Simulation summary

crystal & space group & functional & average volume per atom [Å^3/atom] \\
\hline
LaZn6 & Pnma & r2SCAN meta-GGA & 17.3 \\